Computed values

| Formula | Symmetry | Theory | Electron mass (at 9° from [01−1]) [m_e] |
|---|---|---|---|
| K4FeO4 | P-1 | r2SCAN+U | 18 |